First-principles data

According to r2SCAN, Sr$_{3}$ZnIn$_{3}$ (C2/m, no. 12) has a zz component of the Zn electric-field-gradient tensor in its principal axis system of 3.96 ×10²¹ V/m², a η of the EFG at Zn of 0.05, an absolute value of eQV_zz/h at the zinc nucleus of 11.7 MHz and a highest pure quadrupole resonance frequency of zinc of 3.50 MHz.